Simulation summary

CoCu2Al in P4mm was studied in PBEsol, where its total magnetic moment equals 0.20 μB/formula unit. BaAgSe2 in C2/m was studied in HSEsol, where its net moment equals 0.00 μB per formula unit. Within r2SCAN, RbNaCu2Br4 in I222 is found to have a net magnetic moment of 0.00 μB per formula unit. Within r2SCAN, CsK2MnF7 in P4/mbm (remark: another spin order may be lower) is found to have a total spin moment of 3.00 μB per formula unit. Within r2SCAN, Ga5Si in P2/m is found to have a total spin moment per formula unit of 0.00 μB. Within PBE, 10H-silicon carbide in P3m1 is found to have a magnetic moment of 0.00 μB per formula unit. K3InAs2 in Ibam was studied in r2SCAN, where its total spin moment per formula unit equals 0.00 μB. SrPd3O6 in Cmmm was studied in r2SCAN, where its net magnetic moment equals 0.00 μB per formula unit.